DFT results

Formula; Symmetry; System; Theory; Remark; Result
AlZnPS(11-20) surface; R3m; -; r2SCAN meta-GGA; -; surface ionization energy 6.1 eV
CuCr2Zr3; Cmmm; -; PET-OMat-S (machine-learned potential); -; "shear modulus (Hill average) 33.24 GPa; Young's modulus (Hill average) 89.12 GPa; Poisson's ratio (Hill average) 0.341; longitudinal speed of sound in a polycrystal 4.427 km/s; transverse speed of sound in a polycrystal 2.176 km/s; elastic Debye temperature 280.8 K"
Zr2S2SeTe; Cm; -; MS0; -; calculated band gap 0.5 eV
Co4La2Sr2Ba4O15; Cc; -; r2SCAN+U shifted to the HSE06 gap; -; "refractive index at 589 nm (at 7° from c) 2.08; refractive index at 589 nm (along b) 2.13; refractive index at 589 nm (nearly perpendicular to the bc plane) 2.14"
AlSr3As3; Cmce; -; r2SCAN+rVV10; -; distance to the next valence band 0.00 eV
TlSbP2S6; P21; point defect O_S, Wyckoff position 2a at (0.33, 0.42, 0.0), chemical potentials most favourable to the defect; r2SCAN+rVV10 with HSE06 band edges; further charges may be stable; formation energy with Fermi level in mid gap 0.43 eV
Ni2SrSi; R-3m; -; GGA-PBEsol; -; resistivity at 300 K 11 μΩ cm
melt-quenched amorphous TiO2; -; point defect Cr_Ti, mean across sites; HSE06 hybrid DFT; "this method missed its lab check; a learned potential made the glass"; "vertical level above valence band (charge +1 to +2) 0.06 eV; vertical level below conduction band (charge +1 to +2) 4.18 eV; vertical level above valence band (charge +1 to 0) 3.03 eV; vertical level below conduction band (charge +1 to 0) 1.22 eV"
Li2ClBr; P-4m2; point defect S_Br, sublattice concentration 1/8; r2SCAN meta-GGA; -; "lattice constant a 3.944 Å; lattice constant c 5.712 Å; mean distance from the doped site to its 4 nearest neighbours 2.440 Å; change in volume per atom -0.947 %"
NbTa5; Cmmm; -; r2SCAN meta-GGA; -; "nearest neighbours (Ta–Nb) 2.85 Å; nearest neighbours (Ta–Ta) 2.85 Å"
ScSb2Se3SBr; Cm; -; GGA-PBEsol; -; "hole mass (harmonic mean over directions) 0.508 m_e; shear modulus (Hill average) 17.98 GPa; Young's modulus (Hill average) 44.68 GPa; highest zone-centre vibration of the computed cell 277.8 cm⁻¹; energy of mixing from ScSb2S4Br and ScSb2Se4Br in the C2/m structure -5.716 meV/atom; Poisson's ratio (Hill average) 0.243"
cesium hexafluoroosmate(V); R-3m; -; B1WC; -; net moment 0.4 μB per atom
Ru2Si; C2/m; -; r2SCAN meta-GGA; -; volume 13 Å³ per atom
CoB2O4; C2/c; at 600 K; r2SCAN+U; -; "cubic forces at classical thermal displacements percent of harmonic 16; four phonon percent of heat carrying phonons scattering 12; tunnelling percent of conductivity 11"
C32H30Fe2N4O2; P-1; -; r2SCAN+rVV10; -; "mean Bader basin volume (N) 12.4 Å³; mean Bader basin volume (H) 6.5 Å³; mean Bader basin volume (Fe) 10.3 Å³; mean Bader basin volume (C) 9.7 Å³; mean Bader basin volume (O) 16.6 Å³"
Mo0.5V0.5B; Cmcm; disordered solid solution; r2SCAN meta-GGA; -; volume 10 Å³ per atom